Simulation summary

Y2Co2Zn3 (C2/m) was studied in DFT (r2SCAN), where its energy above hull equals 122 meV/atom, its cohesive energy equals 3.37 eV/atom, its states at Fermi level equals 0.48 per eV per atom, its unenhanced Sommerfeld coefficient equals 7.98 mJ/(mol K²) and its density equals 6.68 g/cm³. Within r²SCAN+rVV10, MnPt3O8 (R-3m) is found to have an isochoric heat capacity (50 K) of 26 J/(mol K), an isochoric heat capacity (100 K) of 65 J/(mol K), an isochoric heat capacity (200 K) of 150 J/(mol K), an isochoric heat capacity (298 K) of 209 J/(mol K), an isochoric heat capacity (600 K) of 271 J/(mol K) and an isochoric heat capacity (1000 K) of 289 J/(mol K). Within r²SCAN, quasi-harmonic to first order, at constant pressure, with the electrons' part, if any, Lu3TaO7 (C2221) is found to have a heat capacity at constant pressure at 300 K by r2SCAN of 218 J/(mol K). 4H-SiC (P63mc) (started as P63mc) was studied in DFT (r2SCAN), where its entropy at 298.15 K equals 16.270 J/(mol K). In the lab, SiC (phase not stated) shows a standard entropy of 16.61 J/(mol K) (298.15 K). Within DFT (r2SCAN), Mg3Rh2Sn2 (R-3m) is found to have an energy above hull of 6 meV/atom, a cohesive energy of 3.71 eV/atom, a states at Fermi level of 0.32 per eV per atom, an unenhanced Sommerfeld coefficient of 5.32 mJ/(mol K²), a density of 6.62 g/cm³ and a formation energy with spin-orbit coupling of -0.487 eV/atom. Within DFT (r2SCAN), MgZrSn (Pnma) is found to have an energy above hull of 67 meV/atom, a cohesive energy of 3.93 eV/atom, a states at Fermi level of 0.38 per eV per atom, an unenhanced Sommerfeld coefficient of 2.70 mJ/(mol K²), a density of 5.88 g/cm³ and a formation energy with spin-orbit coupling of -0.377 eV/atom. Within PET-OMAD-S (machine-learned potential), YScV2O8 (I-4m2) is found to have a mean linear thermal expansion coefficient at 300 K of 5.693 10⁻⁶/K, a thermal expansion coefficient across the c axis at 300 K of 2.792 10⁻⁶/K, a thermal expansion coefficient along the c axis at 300 K of 11.49 10⁻⁶/K, a mean Grüneisen parameter at 300 K of 0.954, a heat capacity at constant pressure at 300 K of 224.4 J/(mol K) and an entropy at 298.15 K of 230.8 J/(mol K). Within DFT (r2SCAN), Hf2Ta2Ru (I4/mmm) is found to have an energy above hull of 71 meV/atom, a cohesive energy of 7.27 eV/atom, a states at Fermi level of 1.05 per eV per atom, an unenhanced Sommerfeld coefficient of 12.30 mJ/(mol K²), a density of 14.9 g/cm³ and a formation energy with spin-orbit coupling of -0.283 eV/atom.